* Ta2AgCu3 (P3m1): PBEsol volume of the conventional unit cell (Z = 1) 87.95 Å³
* W2ReTc (Fm-3m): PBEsol volume of the conventional unit cell 240.5 Å³, number of atoms in the cell 16, volume per atom 15.03 Å³
* Mo2RhPt (P4mm): r²SCAN volume of the conventional unit cell (Z = 1) 60.11 Å³, volume per atom 15.03 Å³
* CeIr2Zn2 (I4/mmm): r²SCAN volume of the conventional unit cell 184.5 Å³, number of atoms in the cell 10
* Ga2AlBP4 (R3m): r²SCAN volume of the conventional unit cell (hexagonal axes, Z = 3) 436.7 Å³
* In3Ga4SbAs6 (R3m): r²SCAN volume of the conventional unit cell (hexagonal axes) 1096 Å³, number of formula units Z 3
* Ba2TiSnO6 (Fm-3m): r²SCAN volume of the conventional unit cell (40 atoms) 537.8 Å³
* Ta3Cr (P4/mmm): HSE06 volume of the conventional unit cell (Z = 1) 65.90 Å³